Calculated properties

We ran rVV10 on a sheet of NbSn2S4Se2 (space group C2/m) (2 layers) and found that its cleavage energy is 0.36 J m-2. When a sheet of InGa3Se3S (space group Pm) (1 layer) is calculated with rVV10, the cleavage energy is 0.34 J m-2. We ran rVV10 on a two-dimensional crystal of BiSb2GaTe6 (space group No. 8) (2 layers) and found that its cleavage energy is 0.44 J m-2. We ran DFT (LDA) on a sheet of LiSnBr3 (space group Cmc21) (2 layers) and found that its cleavage energy is 0.17 J m-2.